Calculated properties

Pd12Cu3Sb4 (space group P63/m) was studied in r2SCAN meta-GGA, where its cell volume V equals 596.2 Å³ and its number of formula units Z equals 2.
the scandium aluminum nitride Sc2AlN3 (space group I-4m2) was studied in DFT-LDA, where its cell volume V (Z = 2) equals 150.9 Å³.
Within r2SCAN meta-GGA, the sodium lanthanum zirconium oxide NaLaZr2O6 (space group Pmc21) is found to have a cell volume V (Z = 2) of 268.4 Å³ and a volume per atom of 13.42 Å³.
Within optB88-vdW, TaW2Al5 intermetallic (space group P4/mmm) is found to have a cell volume V of 125.5 Å³ and a number of atoms in the cell of 8.
Mg5Ni6Al intermetallic (space group Immm) was studied in MACE-MPA-0 (machine-learned potential), where its cell volume V (Z = 2) equals 330.2 Å³.
Ti8TaWCo6 intermetallic (space group I4/mmm) was studied in MACE-MPA-0 (machine-learned potential), where its cell volume V equals 449.0 Å³ and its number of formula units Z equals 2.
MgCdPd3Si (space group R3m) was studied in mBEEF, where its cell volume V (hexagonal axes, 18 atoms) equals 285.6 Å³ and its volume per atom equals 15.87 Å³.
KCrOF2 (space group P4/mmm) was studied in DFT (PBE), where its cell volume V equals 66.05 Å³ and its number of atoms in the cell equals 5.